{"compound": "CoPt2", "space_group": "P-62m", "system": "(10-10) surface, 6.3 Å film", "method": "HSE06", "computed band gap [eV]": 0.00}
{"compound": "cubic InLiRb2Br6", "space_group": "Fm-3m", "method": "r2SCAN+rVV10", "electron effective mass [electron masses]": 0.39}
{"compound": "orthorhombic ordered Ba0.5Sr0.5NiZnGe2", "space_group": "C222", "system": "at a pressure of 8 GPa", "method": "LDA", "density of states within about 0.2 eV of the Fermi level [states/eV per atom]": 0.469}
{"compound": "triclinic Sn2Au3Ag2", "space_group": "P-1", "method": "r²SCAN", "states at the Fermi level per eV per atom of its element (Ag 4d)": 0.043, "states at the Fermi level per eV per atom of its element (Au 5d)": 0.087, "states at the Fermi level per eV per atom of its element (Sn 5s)": 0.079, "states at the Fermi level per eV per atom of its element (Sn 5p)": 0.50}
{"compound": "C21H12OS2", "space_group": "P2/c", "method": "r2SCAN+rVV10", "nearest neighbours (C–H) [Å]": 1.08, "nearest neighbours (C–O) [Å]": 1.22, "nearest neighbours (C–C) [Å]": 1.38, "nearest neighbours (C–S) [Å]": 1.70}
{"compound": "triclinic RuCa2O5", "space_group": "P-1", "method": "r²SCAN", "formation energy [eV per atom]": -2.11}
{"compound": "orthorhombic ZrCuKF7", "space_group": "Cmcm", "method": "HSE06", "computed band gap [eV]": 5.03}
{"compound": "Ag2Cu2Al", "space_group": "Imm2", "system": "-3% uniaxial strain along [100]", "method": "LDA", "density of states within about 0.2 eV of the Fermi level [states/eV per atom]": 0.266}
{"compound": "hexagonal Hg2La", "space_group": "P6/mmm", "method": "r²SCAN", "log moment slope with log volume": -2.81, "hydrostatic bulk modulus [GPa]": 51.6}
{"compound": "cubic RhCr3N", "space_group": "Pm-3m", "method": "r²SCAN", "mean Bader charge (Cr) [e]": 1.00, "mean Bader charge (Rh) [e]": -1.27, "mean Bader charge (N) [e]": -1.72}
{"compound": "Bi2Sb2Ga2Te9", "space_group": "C2/m", "system": "sheet, 2 layers", "method": "LDA", "surface electron affinity [eV]": 5.00}
{"compound": "trigonal Sc3SeS2", "space_group": "P-3m1", "method": "r2SCAN, at 300 K with vibrations", "volume at 300 K with vibrations by r2SCAN [Å³ per atom]": 18.80}
{"compound": "SrSnIrO6", "space_group": "P-31c", "system": "at 300 K", "method": "r²SCAN", "frequency below which heat is carried in 100 nm grains (50%) [cm-1]": 64, "frequency below which heat is carried in 100 nm grains (90%) [cm-1]": 149}
{"compound": "monoclinic BiBa2SbO6", "system": "Sb-on-Bi antisite defect (Sb(Bi)), in the growth environment that most promotes this defect", "method": "r2SCAN with HSE06 band edges", "remark": "further charges may be stable", "formation energy with Fermi level at valence band top (charge +2) [eV]": -2.45, "formation energy with Fermi level at valence band top (charge +1) [eV]": -0.54, "formation energy with Fermi level at valence band top (charge 0) [eV]": 0.67}
{"compound": "Ti4Mn5NiSi2", "space_group": "Amm2", "method": "r²SCAN", "largest atomic moment [μB]": 2.83, "magnetisation [T]": 0.34, "size of the spin polarisation at Fermi level [%]": 15, "lead of parallel spins over the best other order [meV per magnetic atom]": -28}
{"compound": "monoclinic Cs2CO3", "space_group": "P2_1/c", "method": "vdW-DF-cx", "remark": "it relaxed far from the starting structure", "lattice constant a [Å]": 6.051, "lattice constant b [Å]": 10.053, "lattice constant c [Å]": 8.206, "cell angle β [degrees]": 97.78}
{"compound": "orthorhombic AuRuNb", "space_group": "Cmcm", "method": "r²SCAN", "states at the Fermi level [per eV per atom]": 0.42}
{"compound": "tetragonal Ni14FeCr", "space_group": "P4/mmm", "system": "Au at the Ni position (Au(Ni)) (site 1 of 5), 1 of 28 replaced", "method": "r²SCAN", "substitution energy [eV]": 0.49}
{"compound": "monoclinic SnBr4·5H2O", "space_group": "C2/c", "method": "r2SCAN+rVV10", "electrons per atom (filled shells, H 1s)": 0.4, "band centre from the valence band top (filled shells, H 1s) [eV]": -7.21, "electrons per atom (filled shells, Br 4p)": 5.4, "band centre from the valence band top (filled shells, Br 4p) [eV]": -0.98}
{"compound": "monoclinic MoTbO4F", "space_group": "P2_1/c", "system": "at T = 600 K", "method": "r²SCAN", "frequency below which heat is carried in 100 nm grains (50%) [cm-1]": 54, "frequency below which heat is carried in 100 nm grains (90%) [cm-1]": 770}
{"compound": "rhombohedral NiBaCl6", "space_group": "R-3m", "method": "HSE06", "computed band gap [eV]": 1.39}
{"compound": "monoclinic V2ZnO6", "space_group": "C2/c", "method": "r2SCAN+U", "density [g/cm³]": 3.63, "energy above competing phases [meV/atom]": 1, "experiment": "V2ZnO6 (C2): density = 4350 kg/m³"}
{"compound": "tetragonal ZnIr5W4 (110) surface", "space_group": "P4/mmm", "system": "7.8 Å thick layer", "method": "HSE06", "remark": "doubtful: it includes the strain energy of another functional's geometry", "surface energy [J/m²]": 3.53}
{"compound": "monoclinic SnCdSbP", "space_group": "Cc", "system": "missing Sb atom (v(Sb)), in the growth environment that most promotes this defect", "method": "r2SCAN+rVV10 with HSE06 band edges", "remark": "further charges may be stable", "formation energy with Fermi level at valence band top (charge 0) [eV]": 1.66, "formation energy with Fermi level at valence band top (charge -1) [eV]": 1.83}